Computed values

orthorhombic Ti$_{3}$TaC$_{2}$Si$_{2}$ (Pmm2, orthorhombic) / GGA-PBEsol / cell volume (8 atoms) 108.0 Å³
Co (Fm-3m) / WC / cell volume (4 atoms) 42.18 Å³
orthorhombic Nb$_{2}$HfSr$_{3}$O$_{9}$ (Cmmm, orthorhombic) / r²SCAN / cell volume 401.7 Å³ / number of formula units Z 2 / volume per atom 13.39 Å³
trigonal K$_{3}$As$_{5}$O$_{9}$ (P31m, trigonal) / r²SCAN / cell volume (Z = 1) 336.7 Å³
tetragonal NiPtFe$_{2}$ (P4/mmm, tetragonal) / PET-OMat-S (machine-learned potential) / cell volume (4 atoms) 50.43 Å³
monoclinic OsNiCl$_{6}$ (C2, monoclinic) / LDA / cell volume 321.5 Å³ / number of formula units Z 2
trigonal GeSbI$_{2}$ (P3m1, trigonal) / r²SCAN+rVV10 / cell volume 563.0 Å³ / number of formula units Z 4
trigonal ScCl$_{3}$ (scandium chloride) (P$\bar{3}$1m, trigonal) / r²SCAN / cell volume 220.4 Å³ / number of formula units Z 2 / volume per atom 27.55 Å³
orthorhombic MnTlNaO$_{4}$ (Cmcm, orthorhombic) / PBE+U / cell volume (Z = 4) 400.1 Å³ / volume per atom 14.29 Å³
monoclinic Pd$_{4}$Mn$_{2}$NaO$_{12}$ (P2/m, monoclinic) / r²SCAN+U / cell volume (Z = 1) 263.5 Å³
monoclinic NpSbTe$_{4}$ (C2/m, monoclinic) / r²SCAN+rVV10 / cell volume (12 atoms) 418.8 Å³
tetragonal GaInPSb (P$\bar{4}$m2, tetragonal) / mBEEF / cell volume 218.8 Å³ / number of formula units Z 2
cubic PdNi$_{5}$Se$_{8}$ (F$\bar{4}$3m, cubic) / r²SCAN / cell volume 1018 Å³ / number of formula units Z 4
orthorhombic SnTi$_{2}$CaO$_{6}$ (Amm2, orthorhombic) / r²SCANh / cell volume 255.2 Å³ / number of formula units Z 2
monoclinic Ni$_{11}$Zr$_{36}$N$_{12}$Po (Pm, monoclinic) / r²SCAN / cell volume (60 atoms) 985.2 Å³
trigonal Al$_{3}$In$_{5}$P$_{5}$As$_{3}$ (P3m1, trigonal) / GGA-PBEsol / cell volume (16 atoms) 390.3 Å³